Formula  System  Theory  Remark  Result
amorphous HfO2  S on O's site  HSE06  this method missed its lab check; a learned potential made the glass; only 2 of 6 sites gave a value  standard deviation of the vertical +2 → +1 trap level above the valence band edge, taken over sites 0.30 eV
a-CaMgSi$_{2}$O$_{6}$  Mg-site Cr  HSE06  this method missed its lab check; a learned potential made the glass; HSE06 spreads holes too much in silica  standard deviation of the vertical +2 → +1 trap level above the valence band edge, taken over sites 0.89 eV; standard deviation of the vertical +1 → 0 trap level above the valence band edge, taken over sites 0.62 eV; standard deviation of the vertical 0 → +1 trap level above the valence band edge, taken over sites 0.44 eV; standard deviation of the vertical -1 → 0 trap level above the valence band edge, taken over sites 0.47 eV